First-principles data

crystal; space group; system; functional; result
Sc-Ni-Rh-Ir compound ScNiRhIr; Pmmm, no. 47; -; r²SCAN; "quadrupole coupling size (Ni) 3.29 MHz; highest NQR line (Ni) 1.71 MHz; field gradient Vzz (Rh) -5.96 ×10²¹ V/m²; field gradient's asymmetry (Rh) 0.40"
Ge2 Mo1 Si4 Ti2; -; (001)-cut slab, around 13 Å in thickness, indices relative to the ordered structure's axes, outermost Si exchanged for Ni; HSE; work function 4.23 eV